We ran r2SCAN+rVV10, harmonic, at constant volume on LiBaInSb₂ [I4̄m2, tetragonal] (element: Ba) and found that its harmonic heat capacity CV at 298 K (r2SCAN) is 119.0 J/(mol K).
We ran r2SCAN, harmonic, at constant volume on LaRe₄Ge₂ [I4₁/amd, tetragonal] (element: Ge) and found that its harmonic heat capacity CV at 298 K (r2SCAN) is 165.2 J/(mol K).
When NaSn₂Sb₂ [R3̄m, rhombohedral] is calculated with r2SCAN+rVV10, harmonic, at constant volume, the harmonic heat capacity CV at 298 K (r2SCAN) is 121.5 J/(mol K).
We ran r2SCAN+rVV10, harmonic, at constant volume on BaPtBi [P6̄m2, hexagonal] and found that its harmonic heat capacity CV at 298 K (r2SCAN) is 73.8 J/(mol K).
When MgPd₂Ag [P4/mmm, tetragonal] is calculated with r2SCAN, harmonic, at constant volume, the harmonic heat capacity CV at 298 K (r2SCAN) is 94.4 J/(mol K).
We ran r2SCAN, harmonic, at constant volume on CaNiH3 [Pm-3m] (at: R) and found that its harmonic heat capacity CV at 298 K (r2SCAN) is 63.5 J/(mol K).
When Ba2ScSbO6 [Fm-3m] (element: Sb) is calculated with r2SCAN, harmonic, at constant volume, the harmonic heat capacity CV at 298 K (r2SCAN) is 202 J/(mol K).
We ran r2SCAN, harmonic, at constant volume on KAu3S2 [P-3m1] (element: K) and found that its harmonic heat capacity CV at 298 K (r2SCAN) is 141.0 J/(mol K).
When NaBTeO₅ [C2, monoclinic] is calculated with r2SCAN, harmonic, at constant volume, the harmonic heat capacity CV at 298 K (r2SCAN) is 132.8 J/(mol K).
When ScCuBe₄ [Cmmm, orthorhombic] is calculated with r2SCAN, harmonic, at constant volume, the harmonic heat capacity CV at 298 K (r2SCAN) is 111.6 J/(mol K).
We ran r2SCAN, harmonic, at constant volume on RuRhSb₂ [P2₁/m, monoclinic] (element: Sb) and found that its harmonic heat capacity CV at 298 K (r2SCAN) is 94.8 J/(mol K).
When BeSiAsP [Cc, monoclinic] is calculated with r2SCAN, harmonic, at constant volume, the harmonic heat capacity CV at 298 K (r2SCAN) is 78.0 J/(mol K).
When KAgS [P6̄m2, hexagonal] (element: K) is calculated with r2SCAN, harmonic, at constant volume, the harmonic heat capacity CV at 298 K (r2SCAN) is 71.7 J/(mol K).
We ran r2SCAN+rVV10, harmonic, at constant volume on Bi2Th3O7Se2 [P-3m1] and found that its harmonic heat capacity CV at 298 K (r2SCAN) is 302 J/(mol K).
We ran r2SCAN, harmonic, at constant volume on K2Na2BaSb2 [R-3m] (element: Ba) and found that its harmonic heat capacity CV at 298 K (r2SCAN) is 170.8 J/(mol K).
When ScPtZn [Cmcm, orthorhombic] is calculated with r2SCAN, harmonic, at constant volume, the harmonic heat capacity CV at 298 K (r2SCAN) is 71.1 J/(mol K).
We ran r2SCAN, harmonic, at constant volume on YPd₃H [P6₃/mmc, hexagonal] and found that its harmonic heat capacity CV at 298 K (r2SCAN) is 102.0 J/(mol K).
When CsBaSF [P4/nmm] is calculated with r2SCAN, harmonic, at constant volume, the harmonic heat capacity CV at 298 K (r2SCAN) is 96.8 J/(mol K).
We ran r2SCAN, harmonic, at constant volume on caesium metaperiodate (CsIO4) [I4₁/a, tetragonal] and found that its harmonic heat capacity CV at 298 K (r2SCAN) is 118.8 J/(mol K).
We ran r2SCAN, harmonic, at constant volume on Sr₂AlSbO₆ [I4/m, tetragonal] (element: Sb) and found that its harmonic heat capacity CV at 298 K (r2SCAN) is 193 J/(mol K).
We ran r2SCAN+rVV10, harmonic, at constant volume on skutterudite Ge₃Ir₂Se₃ (element: Ge) and found that its harmonic heat capacity CV at 298 K (r2SCAN) is 185.6 J/(mol K).
When CoNiBe₃ [Cmcm, orthorhombic] (element: Ni) is calculated with r2SCAN, harmonic, at constant volume, the harmonic heat capacity CV at 298 K (r2SCAN) is 91.5 J/(mol K).
We ran r2SCAN, harmonic, at constant volume on half-Heusler HfPtSn and found that its harmonic heat capacity CV at 298 K (r2SCAN) is 72.0 J/(mol K).
We ran r2SCAN, harmonic, at constant volume on cubic YSn₃ (at: R) and found that its harmonic heat capacity CV at 298 K (r2SCAN) is 98.0 J/(mol K).
We ran r2SCAN, harmonic, at constant volume on tolovkite (IrSbS) [P2₁3, cubic] (element: Sb) and found that its harmonic heat capacity CV at 298 K (r2SCAN) is 67.8 J/(mol K).